formula & symmetry & system & theory & remark & result \\
\hline
monoclinic Mn$_2$Pd$_6$Ag (001) surface & C2/m & 7.8 Å film & DFT-PBEsol & not the ground state & γ$_{surf}$ 2.09 J/m² \\
CaVSeO6 & P-31c, #163 & - & DFT-r2SCAN & - & avg. spin mag. moment per V (own + induced) 1 μB \\
triclinic C$_{16}$H$_{18}$N$_2$O & P$\bar{1}$ & - & r2SCAN+rVV10 shifted to the HSE06 gap & - & principal index of refraction at λ = 589 nm with vibration direction 41° from c 1.61; refractive index at 589 nm for light polarized at 57° to b 1.80; refractive index at 589 nm for light polarized at 35° to b 1.88 \\
Tl2Co3ScF12 & C2/m & - & r2SCAN+U & - & DOS at the Fermi level 0.47 per eV per atom \\
monoclinic Cu$_3$Ni$_2$SbO$_6$ & C2/m & - & r2SCAN+U & - & average volume per atom 11.7 Å³ per atom \\
LaAg3 & Cmcm & - & DFT-r2SCAN & - & interband contribution to ε$_2$ at 3 eV 7.1; interband contribution to ε$_2$ at 5 eV 6.3 \\
Cu2Co3Mn3O16 & Cm & - & r2SCAN+U shifted to the HSE06 gap & - & calculated onset energy in excess of the band gap E$_g$ 0.02 eV; direct optical absorption onset E$_{onset}$ at 10 μm⁻¹ 1.60 eV; 589 nm absorption coefficient due to k-conserving transitions 43 per μm; ideal solar cell efficiency for a 0.5 μm thick absorber with direct absorption only 32.0 % \\
tetragonal AgNaAl$_2$Te$_4$ & I$\bar{4}$ & - & DFT-PBEsol & - & effective mass of electrons 0.15 m_e \\
tetragonal YRuSi$_3$ & I4mm & spin-orbit: if heavy & r2SCAN with the coupling to phonons & - & r2SCAN electronic specific heat coefficient γ, including any spin-orbit correction 6.90 mJ/(mol K²) \\
Ca6In5Ga & Cmmm & - & DFT-r2SCAN & - & reflectivity for light of wavelength 450 nm 57 %; reflectivity for light of wavelength 550 nm 58 %; reflectivity for light of wavelength 633 nm 70 %; reflectivity for light of wavelength 650 nm 70 % \\
monoclinic Nb$_3$Te$_4$S$_2$ & C2/m & - & r2SCAN+rVV10 & - & energy of exfoliation 23.9 meV/Å^2 \\
Ca3Ag2In & Cmmm & - & DFT-r2SCAN & - & interband contribution to ε$_2$ at 0.5 eV 119; interband contribution to ε$_2$ at 0.75 eV 60; interband contribution to ε$_2$ at 1 eV 21; interband contribution to ε$_2$ at 1.25 eV 10; interband contribution to ε$_2$ at 1.5 eV 8.6; interband contribution to ε$_2$ at 2 eV 5.9 \\